r2SCAN+rVV10 gives BaEuPBr (R3m, No. 160) a unit cell volume (hexagonal axes) of 389.2 Å³ and a number of atoms in the cell of 12.

r²SCAN gives SnSiO4 (R-3m, No. 166) a unit cell volume (hexagonal axes) of 802.0 Å³, a number of formula units Z of 6 and a volume per atom of 22.28 Å³.

SevenNet-0 (machine-learned potential) predicts that La5Sn3 (P63/mcm) has a unit cell volume (Z = 2) of 552.5 Å³.

PET-MAD-S 1.6 (machine-learned potential) predicts that Cd2AgZn (P4mm, No. 99) (remark: doubtful: it relaxed to a cell whose proportions differ from the given one's by over 8%) has a unit cell volume (Z = 1) of 73.43 Å³.

r2SCAN+rVV10 gives Mg2Al2Te2S3 (P-3m1, No. 164) a unit cell volume of 215.6 Å³ and a number of formula units Z of 1.

r2SCAN+D3(BJ) gives HfZrTiTe6 (P312) a unit cell volume of 265.7 Å³ and a number of formula units Z of 1.

SevenNet-0 (machine-learned potential) predicts that MoTiTe4 (P4/mmm, No. 123) has a unit cell volume of 154.0 Å³ and a number of atoms in the cell of 6.

r²SCAN predicts that AlGa2As2Sb (P3m1) has a unit cell volume of 149.6 Å³ and a number of atoms in the cell of 6.

HSE06 predicts that Sr2CaCu3O6 (C2/m, No. 12) has a unit cell volume of 305.3 Å³ and a number of formula units Z of 2.

r2SCAN+U predicts that CrAsO4 (Cm, No. 8) has a unit cell volume of 345.2 Å³, a number of formula units Z of 6 and a volume per atom of 9.590 Å³.

vdW-DF-cx gives rutile PtO2 a unit cell volume (6 atoms) of 65.92 Å³ and a volume per atom of 10.99 Å³.

r2SCAN+SOC predicts that In2AlAs2Sb (P3m1, No. 156) has a unit cell volume (Z = 1) of 172.1 Å³.

r2SCAN+rVV10 gives C16H15N3O5 (P-1, No. 2) a unit cell volume of 731.6 Å³ and a number of atoms in the cell of 78.

PET-MAD-S 1.6 (machine-learned potential) gives In3GaPSb3 (R3m, No. 160) a unit cell volume (hexagonal axes) of 744.9 Å³ and a number of formula units Z of 3.

HSE06 gives NbV3Mo2Si4 (Amm2, No. 38) a unit cell volume of 274.7 Å³ and a number of atoms in the cell of 20.

r2SCAN+rVV10 predicts that Bi2InSe4 (R-3m, No. 166) has a unit cell volume (hexagonal axes, 21 atoms) of 581.3 Å³.

SevenNet-0 (machine-learned potential) predicts that WC-type NbN has a unit cell volume (2 atoms) of 22.18 Å³.

r²SCAN gives SiB4CO6 (F-43m) a unit cell volume (Z = 4) of 356.2 Å³ and a volume per atom of 7.420 Å³.

HSEsol predicts that CsPbBr3 (Cmcm, No. 63) has a unit cell volume of 765.2 Å³, a number of formula units Z of 4 and a volume per atom of 38.26 Å³.

r²SCAN gives Sc2Te (P63mc) a unit cell volume of 159.2 Å³ and a number of atoms in the cell of 6.

r²SCAN predicts that Sc3TaMn8 (P1) has a unit cell volume (Z = 1) of 190.6 Å³ and a volume per atom of 15.88 Å³.

PBE predicts that Pb4(BO3)2(SO4) (P21/c, No. 14) has a unit cell volume (68 atoms) of 1059 Å³.

r2SCAN+rVV10 predicts that sillimanite (Al2SiO5) has a unit cell volume (Z = 4) of 330.2 Å³.

r²SCAN predicts that CoNi12Ag3 (P4/mmm) has a unit cell volume of 188.0 Å³ and a number of formula units Z of 1.

r²SCAN predicts that Ca3Zn4Ge4 (Immm) has a unit cell volume (22 atoms) of 428.6 Å³.

r2SCAN+rVV10 predicts that C6H17AsN2O5 (P-1, No. 2) has a unit cell volume of 497.2 Å³ and a number of formula units Z of 2.

r2SCAN+D4 gives CdO (P42/mnm, No. 136) a unit cell volume of 136.2 Å³ and a number of formula units Z of 4.

r2SCAN+rVV10 gives Bi2ThO4F2 (I41/amd, No. 141) a unit cell volume (Z = 4) of 519.8 Å³ and a volume per atom of 14.44 Å³.

HISS gives Cu6AlGe (P4/mmm) a unit cell volume (8 atoms) of 99.77 Å³.

PBEsol gives CuNiSbS3 (P212121, No. 19) a unit cell volume of 427.5 Å³ and a number of formula units Z of 4.

r²SCAN gives Ti7NbN8 (Fm-3m, No. 225) a unit cell volume (Z = 4) of 617.6 Å³ and a volume per atom of 9.650 Å³.

r2SCAN+rVV10 gives CsHgSbSe3 (Cmc21, No. 36) a unit cell volume (24 atoms) of 763.0 Å³.